First-principles data

Within r²SCAN, ZnTe, doped with 10^19 cm⁻³ P, grown at 800 °C with anion share 0.35 (remark: in holes, at the solubility limit) is found to have a log10 of the doping limit per cm³ of 20.07.